Within r2SCAN0, Cd3 S5 Se3 Zn5 in #156 (lattice parameters set to Mg3Zn5S5Se3 values) is found to have a theoretical lowest direct band-gap energy E_dir of 3.301 eV.
Within HSE06+D3, β-acetonitrile (C2H3N) (P = 3 GPa) is found to have a theoretical lowest direct band-gap energy E_dir of 7.939 eV and a direction-averaged hole mass mh (harmonic mean) of 1.424 mₑ.